tetragonal Co<sub>5</sub>Al<sub>2</sub>GeB<sub>2</sub> (P4/mbm) | r2SCAN | shortest Co–B bond length: 2.00 angstrom | shortest Co–Ge bond length: 2.38 angstrom | shortest Al–B bond length: 2.43 angstrom
triclinic C<sub>20</sub>H<sub>14</sub>O<sub>2</sub> (P-1) | r²SCAN+rVV10 | calculated energy gap: 2.68 eV
rhombohedral Fe<sub>4</sub>In<sub>2</sub>O<sub>9</sub> (R-3c) | r²SCAN+U | largest atom-resolved magnetic moment: 4.05 μB | volume magnetization μ<sub>0M</sub>: 0.00 T | magnetic energy difference ΔE = E<sub>other</sub> − E<sub>FM</sub> (lowest-energy other order): -197 meV per magnetic atom
cubic LaAu<sub>4</sub>Sn<sub>12</sub> (Im-3) | r2SCAN | Drude plasma energy ħΩ_p: 2.74 eV | √⟨v_F²⟩: 5.11 ×10⁵ m/s | ρλ: 37.0 ×10⁻¹⁶ Ω m²
hexagonal Sc<sub>3</sub>NiRh<sub>2</sub>Sn<sub>3</sub> (P-62m) | r2SCAN | V<sub>zz</sub>(Sc): 2.44 ×10²¹ V/m² | asymmetry parameter of the electric field gradient at Sc: 0.29 | Sc quadrupolar coupling magnitude: 13.0 MHz | highest zero-field quadrupole resonance frequency of the Sc nuclei: 2.76 MHz | V<sub>zz</sub>(Ni): 5.01 ×10²¹ V/m² | asymmetry parameter of the electric field gradient at Ni: 0.00
orthorhombic Th<sub>2</sub>H<sub>2</sub>Se<sub>3</sub> (Immm) | r2SCAN | DOS effective mass m<sub>d</sub>* of the conduction band: 1.3 mₑ | effective density of states in the conduction band at 300 K: 3.9e+19 per cm³ | gap to the next-higher conduction band: 0.30 eV | m<sub>h</sub>*: 0.35 mₑ | hole density-of-states effective mass: 0.44 mₑ | hole effective density of states (Nv) at 300 K: 7.2e+18 per cm³
orthorhombic TaNb<sub>4</sub>Mo (Cmmm), +2% uniaxial deformation along [100] | vdW-DF3-opt2 | N(E) within ~0.2 eV of E<sub>F</sub>: 1.216 states/eV per atom
orthorhombic Ta<sub>4</sub>VB<sub>6</sub> (Cmmm) | rev-vdW-DF2 | N(E) within ~0.4 eV of E<sub>F</sub>: 0.318 states/eV per atom